1. La3Ni2IrZn3 (space group P-62m): DFT (r2SCAN) (remark: metallic, and in good metals electrons carry most of the heat) bulk over shear modulus 2.89, longitudinal sound speed 3.71 km/s, transverse sound speed 1.81 km/s, mean sound speed 2.03 km/s, Debye temperature 222 K, minimum lattice thermal conductivity 0.55 W/(m K)
2. HfAgGe2 (space group P4/nmm): DFT (r2SCAN) (remark: metallic, and in good metals electrons carry most of the heat) bulk over shear modulus 1.95, longitudinal sound speed 4.46 km/s, transverse sound speed 2.46 km/s, mean sound speed 2.74 km/s, Debye temperature 313 K, minimum lattice thermal conductivity 0.77 W/(m K)
3. ScNbO4 (scandium orthoniobate) (space group C2/m): DFT (r2SCAN) bulk over shear modulus 3.06, longitudinal sound speed 7.65 km/s, transverse sound speed 3.65 km/s, mean sound speed 4.10 km/s, Debye temperature 511 K, minimum lattice thermal conductivity 1.5 W/(m K)
4. Ni3Ir2Ga3 (space group Cmmm): DFT (r2SCAN) (remark: metallic, and in good metals electrons carry most of the heat) bulk over shear modulus 2.37, longitudinal sound speed 5.17 km/s, transverse sound speed 2.69 km/s, mean sound speed 3.01 km/s, Debye temperature 384 K, minimum lattice thermal conductivity 1.1 W/(m K)
5. SrCuMg(PO4)2 (space group P-1): DFT (r2SCAN) bulk over shear modulus 1.83, longitudinal sound speed 6.41 km/s, transverse sound speed 3.60 km/s, mean sound speed 4.01 km/s, Debye temperature 528 K, minimum lattice thermal conductivity 1.5 W/(m K)
6. MoPdPt6 (space group P4/mmm): DFT (r2SCAN) (remark: metallic, and in good metals electrons carry most of the heat) bulk over shear modulus 2.84, longitudinal sound speed 4.55 km/s, transverse sound speed 2.23 km/s, mean sound speed 2.50 km/s, Debye temperature 301 K, minimum lattice thermal conductivity 0.82 W/(m K)
7. La2Ta3O8S2 (space group Pnnm): DFT (r2SCAN) bulk over shear modulus 2.13, longitudinal sound speed 5.69 km/s, transverse sound speed 3.06 km/s, mean sound speed 3.41 km/s, Debye temperature 413 K, minimum lattice thermal conductivity 1.1 W/(m K)
8. MgZr3 (space group P4/mmm): DFT (r2SCAN) (remark: metallic, and in good metals electrons carry most of the heat) bulk over shear modulus 2.03, longitudinal sound speed 4.82 km/s, transverse sound speed 2.63 km/s, mean sound speed 2.93 km/s, Debye temperature 306 K, minimum lattice thermal conductivity 0.69 W/(m K)
9. C10H12La2O16 (space group P2_1/c): r2SCAN+rVV10 bulk over shear modulus 2.19, longitudinal sound speed 4.89 km/s, transverse sound speed 2.61 km/s, mean sound speed 2.91 km/s, Debye temperature 404 K, minimum lattice thermal conductivity 1.2 W/(m K)
10. Sr2RhP (space group R3m): r2SCAN+rVV10 (remark: metallic, and in good metals electrons carry most of the heat) bulk over shear modulus 2.92, longitudinal sound speed 3.36 km/s, transverse sound speed 1.63 km/s, mean sound speed 1.83 km/s, Debye temperature 175 K, minimum lattice thermal conductivity 0.38 W/(m K)
11. BaLa5S6 (space group C2/m): r2SCAN+rVV10 (remark: metallic, and in good metals electrons carry most of the heat) bulk over shear modulus 1.93, longitudinal sound speed 4.99 km/s, transverse sound speed 2.76 km/s, mean sound speed 3.08 km/s, Debye temperature 309 K, minimum lattice thermal conductivity 0.66 W/(m K)
12. stannite-type copper manganese tin sulfide: DFT (r2SCAN) bulk over shear modulus 2.83, longitudinal sound speed 4.93 km/s, transverse sound speed 2.42 km/s, mean sound speed 2.72 km/s, Debye temperature 296 K, minimum lattice thermal conductivity 0.73 W/(m K)
13. CaPd2Au (space group R-3m): DFT (r2SCAN) (remark: metallic, and in good metals electrons carry most of the heat) bulk over shear modulus 2.87, longitudinal sound speed 4.09 km/s, transverse sound speed 2.00 km/s, mean sound speed 2.24 km/s, Debye temperature 250 K, minimum lattice thermal conductivity 0.63 W/(m K)
14. Er5Pt2Bi (space group I4/mcm): DFT (r2SCAN) (remark: metallic, and in good metals electrons carry most of the heat) bulk over shear modulus 2.91, longitudinal sound speed 2.97 km/s, transverse sound speed 1.44 km/s, mean sound speed 1.62 km/s, Debye temperature 164 K, minimum lattice thermal conductivity 0.38 W/(m K)
15. Ce8Re13B12 (space group R-3m): DFT (r2SCAN) (remark: metallic, and in good metals electrons carry most of the heat) bulk over shear modulus 2.59, longitudinal sound speed 5.12 km/s, transverse sound speed 2.59 km/s, mean sound speed 2.90 km/s, Debye temperature 356 K, minimum lattice thermal conductivity 0.97 W/(m K)
16. Sr2Ir3ZnSi4 (space group P-4m2): DFT (r2SCAN) (remark: metallic, and in good metals electrons carry most of the heat) bulk over shear modulus 3.14, longitudinal sound speed 4.63 km/s, transverse sound speed 2.19 km/s, mean sound speed 2.46 km/s, Debye temperature 281 K, minimum lattice thermal conductivity 0.73 W/(m K)
17. YCrGa5 (space group P4/mmm): DFT (r2SCAN) (remark: metallic, and in good metals electrons carry most of the heat) bulk over shear modulus 1.55, longitudinal sound speed 4.73 km/s, transverse sound speed 2.78 km/s, mean sound speed 3.09 km/s, Debye temperature 348 K, minimum lattice thermal conductivity 0.82 W/(m K)
18. C32H32ClN4O4Ru2 (space group I-4): r2SCAN+rVV10 bulk over shear modulus 2.65, longitudinal sound speed 3.73 km/s, transverse sound speed 1.87 km/s, mean sound speed 2.09 km/s, Debye temperature 293 K, minimum lattice thermal conductivity 0.92 W/(m K)
19. Ca4In3Ga (space group P4/mmm): DFT (r2SCAN) (remark: metallic, and in good metals electrons carry most of the heat) bulk over shear modulus 1.63, longitudinal sound speed 4.01 km/s, transverse sound speed 2.33 km/s, mean sound speed 2.58 km/s, Debye temperature 255 K, minimum lattice thermal conductivity 0.53 W/(m K)
20. CaFe4O6 (space group Cmcm): r2SCAN+U bulk over shear modulus 2.36, longitudinal sound speed 7.18 km/s, transverse sound speed 3.74 km/s, mean sound speed 4.19 km/s, Debye temperature 567 K, minimum lattice thermal conductivity 1.7 W/(m K)
21. K2CeTeO6 (space group Fm-3m): DFT (r2SCAN) bulk over shear modulus 1.80, longitudinal sound speed 6.89 km/s, transverse sound speed 3.89 km/s, mean sound speed 4.33 km/s, Debye temperature 529 K, minimum lattice thermal conductivity 1.4 W/(m K)
22. MgZn2N2 (space group P-3m1): DFT (r2SCAN) bulk over shear modulus 2.19, longitudinal sound speed 6.44 km/s, transverse sound speed 3.43 km/s, mean sound speed 3.83 km/s, Debye temperature 515 K, minimum lattice thermal conductivity 1.5 W/(m K)
23. La4Ga2O9 (space group P21/c): DFT (r2SCAN) bulk over shear modulus 2.36, longitudinal sound speed 5.65 km/s, transverse sound speed 2.94 km/s, mean sound speed 3.29 km/s, Debye temperature 386 K, minimum lattice thermal conductivity 1.0 W/(m K)
24. Cu2ZrTeS2 (space group C2/m): DFT (r2SCAN) bulk over shear modulus 2.17, longitudinal sound speed 3.73 km/s, transverse sound speed 1.99 km/s, mean sound speed 2.23 km/s, Debye temperature 234 K, minimum lattice thermal conductivity 0.54 W/(m K)